Within MS0, Mn2SiGe3 (Amm2) (remark: not the ground state; doubtful: it includes the strain energy of another functional's geometry) is found to have an E_f of 0.03 eV per atom.

Within r²SCAN+rVV10, a neutral missing S atom (V_S) in Ag2CdSnSe2S2 (Fmm2) (S-rich) is found to have a formation energy before geometry optimization of 2.79 eV and a Δμ_tot of 0.0 μB.

Within GGA-PBEsol, CsI2 (C2/m) (+6.75% shear strain between [010] and [100]) is found to have a computed Eg^dir of 1.719 eV.

Within HSE06 with spin-orbit coupling where it matters, averaged at 300 K, over all directions, Ag3Ge5P6 (I-43m) (carriers: holes) is found to have an avg. mh* at the HSE06 level of 0.66 m_0.

AsPO5 (P41212) was studied in r²SCAN, where its bulk elastic modulus equals 133 GPa.

CrB-type YGe (Cmcm) was studied in r²SCAN (remark: without LO-TO splitting), where its highest-frequency Γ mode without LO–TO splitting equals 208 cm⁻¹.

Cs2InBr5 (P4/mmm) was studied in HSE06, where its E_f equals -1.55 eV per atom.

In4Sn3O12 (P-1) was studied in r²SCAN, where its tin 5p occupation number per atom equals 0.9, its band center ε_5p − E_VBM of occupied Sn states equals -3.45 eV, its oxygen 2p occupation number per atom equals 5.0 and its band center ε_2p − E_VBM of occupied O states equals -2.05 eV.

L12 MgAg3 (Pm-3m) was studied in r²SCAN, where its reflectance at 450 nm equals 56 %, its reflectance at 550 nm equals 88 %, its reflectance at 633 nm equals 96 % and its reflectance at 650 nm equals 96 %.

CuMnSbO6 (P42nm) was studied in HSE06, where its computed Eg (direct) equals 2.01 eV and its computed Eg^SOC equals 1.80 eV.

Within r²SCAN, Ag3RhF8 (C222) is found to have a bulk elastic modulus of 32 GPa.

Within HSE06+SOC, holes in AuGe2S2 (C2/m) is found to have a max. power factor/τ (T = 900 K) of 6.7 ×10¹⁰ W/(m K² s).